Crystal	Symmetry	Case	Functional	Remark	Formation energy with the Fermi level at midgap [eV]
sanbornite (barium disilicate)	-	carbon incorporated on the oxygen sublattice, site 4c at 0.34 0.25 0.04, in the growth that favours it most	r2SCAN with HSE06 band edges	further charges may be stable	4.01
wolframite-type magnesium wolframate	-	fluorine incorporated on the oxygen sublattice, site 4g at 0.28 0.39 0.06, in the growth that favours it most	r2SCAN with HSE06 band edges	further charges may be stable	-0.46
PtSnTe	Pca2$_1$, orthorhombic	vacancy on the tin sublattice, in the growth that favours it most	r2SCAN with HSE06 band edges	-	2.81
Sr$_3$O(CO$_4$)	I4/mcm, tetragonal	vacancy on the oxygen sublattice, site 16l at 0.12 0.62 0.33, in the growth that favours it most	r2SCAN with HSE06 band edges	further charges may be stable	2.26
caesium bismuth bromide (Cs$_3$Bi$_2$Br$_9$)	P$\bar{3}$m1, trigonal	vacancy on the cesium sublattice, site 1a at 0 0 0, in the growth that favours it most	r2SCAN+rVV10 with HSE06 band edges	further charges may be stable	0.66
Ac$_3$Si$_2$S$_8$I	C2/c, monoclinic	sulfur on the silicon site, in the growth that favours it most	r2SCAN+rVV10 with HSE06 band edges	further charges may be stable	2.42
thorium oxide selenide (ThOSe)	P4/nmm, tetragonal	vacancy on the selenium sublattice, in the growth that favours it most	r2SCAN with HSE06 band edges	further charges may be stable	-0.99
scandium(III) fluoride (ScF$_3$)	Pm$\bar{3}$m, cubic	vacancy on the fluorine sublattice, in the growth that favours it most	r2SCAN with HSE06 band edges	-	-1.45
Ca$_2$Ti$_3$O$_8$	C2/m, monoclinic	titanium interstitial, in the growth that favours it most	r2SCAN with HSE06 band edges	further charges may be stable	-3.72
SbO(AsO$_4$)	P2$_1$2$_1$2$_1$, orthorhombic	silicon incorporated on the antimony sublattice, in the growth that favours it most	r2SCAN with HSE06 band edges	-	2.47
Bi$_3$In$_5$S$_{12}$	C2/m, monoclinic	bismuth on the indium site, site 2c at 0 0 0.5, in the growth that favours it most	r2SCAN with HSE06 band edges	further charges may be stable	0.25
Au$_2$O(SeO$_3$)$_2$	Pba2, orthorhombic	sulfur incorporated on the oxygen sublattice, site 2a at 0 0 0.69, in equilibrium with the phases into which the crystal would decompose	r2SCAN+rVV10 with HSE06 band edges	further charges may be stable	4.80
RbIn$_5$S$_8$	C2/m, monoclinic	tin incorporated on the indium sublattice, site 2d at 0 0.5 0.5, in the growth that favours it most	r2SCAN with HSE06 band edges	further charges may be stable	-0.22
Cu$_2$CdSnSe$_2$S$_2$	Fmm2, orthorhombic	indium incorporated on the cadmium sublattice, in the growth that favours it most	r2SCAN with HSE06 band edges	-	0.09
LiTa3O8	C2/c	Li vacancy, in the growth that favours it most	r2SCAN with HSE06 band edges	further charges may be stable	0.86
scandium sesquiselenide (Sc$_2$Se$_3$)	C2/m, monoclinic	arsenic incorporated on the selenium sublattice, site 8j at 0.25 0.34 0.76, in the growth that favours it most	r2SCAN with HSE06 band edges	-	1.05